TiPtSi (F4̄3m) by r2SCANh => net moment per formula unit 0.00 μB
LiCa₄Ni (C2/c) by r2SCAN+rVV10 (remark: the magnetic order is undecided) => magnetic moment 0.15 μB/formula unit
Mn₁₅Si₂₆ (I4̄2d) by PBE+D3 => magnetic moment per formula unit 0.00 μB
titanium dioxide (P3̄m1) by r2SCAN => magnetic moment 0.00 μB per formula unit
Ba₃InSb₃ (C2/m) by BEEF-vdW => total magnetic moment 0.00 μB/formula unit
MnCoPtSn (Pmmn) by r2SCAN => net magnetic moment per f.u. 5.5 Bohr magnetons
CaCu5-type GdFe₅ by r2SCAN => net magnetic moment 5.08 μB per formula unit
Sc₈Ga₂Ge (C2/m) by r2SCAN => total magnetic moment 2.37 μB/formula unit